## Cd$_4$P$_2$RbSb (R$\bar{3}$m)
MACE-MPA-0 (machine-learned potential) results
unit cell volume (hexagonal axes, Z = 3): 675.4 Å³
volume per atom: 28.14 Å³

## CaGe$_2$O$_8$Pb$_3$ (C2)
SevenNet-0 (machine-learned potential) results
volume of the conventional unit cell (Z = 2): 452.1 Å³